orthorhombic MgCd<sub>2</sub>STe<sub>2</sub> in Immm / LDA / unit cell volume (12 atoms) 284.6 Å³